Computed values

Compound & Space group & System & Method & Remark & Result \\
\hline
beta-zinc oxalate & - & N-on-O substitution, on the 4e position, fractional coordinates 0.2, 0.2, 0.82 & HSE06 & further charges may be stable & (0/1−) defect level above the top of the valence band 1.65 eV; (0/1−) defect level below the bottom of the conduction band 3.54 eV \\
beta-germanium diselenide & - & N-on-Se substitution, on the 4e position, fractional coordinates 0.43, 0.17, 0.4 & HSE06 & further charges may be stable & (1+/1−) defect level above the top of the valence band 0.83 eV; (1+/1−) defect level below the bottom of the conduction band 1.68 eV \\
MgCdSi$_2$P$_4$ & I$\bar{4}$ & In-on-Cd substitution & DD-RSH-CAM & - & (1+/0) defect level above the top of the valence band 2.16 eV; (1+/0) defect level below the bottom of the conduction band 0.04 eV \\
monoclinic HfO2 & P21/c & F on O's site next to Sc on Hf's site & PBE0 & at or just beyond a band edge in HSE06 & (1−/2−) defect level above the top of the valence band 6.23 eV; (1−/2−) defect level below the bottom of the conduction band 0.22 eV \\